## Ti3Te (space group P63/mmc)
OFR2 results
conventional cell volume: 138.0 Å³
number of formula units Z: 2

## Ni2In (space group Fd-3m)
WC results
cell volume: 323.4 Å³
number of formula units Z: 8

## TiWCo5RuAl4 (space group No. 47)
GGA-PBEsol results
unit cell volume (12 atoms): 147.7 Å³

## NaBi2O2Cl3 (space group I4/mmm)
r²SCAN results
unit cell volume: 327.8 Å³
number of formula units Z: 2

## Y2ScAg3O6 (space group No. 12)
MACE-MPA-0 (machine-learned potential) results
unit-cell volume: 387.9 Å³
number of formula units Z: 2

## Cu3TaTe2Se2 (space group No. 35)
r²SCAN results
unit cell volume: 394.1 Å³
number of atoms in the cell: 16

## ScVWO7 (space group No. 160)
r²SCAN results
cell volume (hexagonal axes, 30 atoms): 620.7 Å³

## SnPb3Se3Te (space group No. 160)
mBEEF results
conventional cell volume (hexagonal axes): 844.5 Å³
number of atoms in the cell: 24
volume per atom: 35.19 Å³

## Sn2Si3CGe4 (space group R3m)
PET-OMAD-S (machine-learned potential) results
unit cell volume (hexagonal axes): 642.0 Å³
number of atoms in the cell: 30

## InAl4PSb4 (space group No. 82)
r²SCAN results
unit cell volume: 565.9 Å³
number of formula units Z: 2

## SrZn3Ga (space group No. 107)
PET-OMAD-S (machine-learned potential) results
unit cell volume (Z = 2): 195.6 Å³

## Na2Zn2Si2O7 (space group No. 40)
r²SCAN results
unit cell volume (52 atoms): 638.6 Å³
volume per atom: 12.28 Å³